First-principles data

Within r2SCAN, Ca4GaSnN2 (Amm2) is found to have a DOS(EF) (with SOC) of 0.20 per eV per atom.
Within r2SCAN, the (111) surface of Cu3V2O8 (P21/c) (ending in O (out of 3 O) over Cu, O, 2 O (out of 3 O) and V) is found to have a position of filled surface states above the valence band edge of 0.29 eV, an empty surface state depth below EC of 0.36 eV and a half the trace of the surface stress tensor (tensile positive) of -0.5 N/m.